Simulation summary

IBrCl (space group P1̄) was studied in r2SCAN, where its field gradient Vzz at Cl equals 35.67 10²¹ V/m², its asymmetry η of the gradient at Cl equals 0.07, its quadrupole resonance frequency of ³⁵Cl equals 35.26 MHz and its quadrupole coupling of ³⁵Cl equals 70.46 MHz.
Within r2SCAN, GaBrCl₂ (space group C2/m) is found to have a field gradient Vzz at Cl of 21.42 10²¹ V/m², an asymmetry η of the gradient at Cl of 0.05, a quadrupole resonance frequency of ³⁵Cl of 21.17 MHz and a quadrupole coupling of ³⁵Cl of 42.31 MHz.
TeCl₂F₂ (space group P4̄2₁m) was studied in r2SCAN+D4, where its field gradient Vzz at Cl equals 28.67 10²¹ V/m², its asymmetry η of the gradient at Cl equals 0.09, its quadrupole resonance frequency of ³⁵Cl equals 28.35 MHz and its quadrupole coupling of ³⁵Cl equals 56.63 MHz.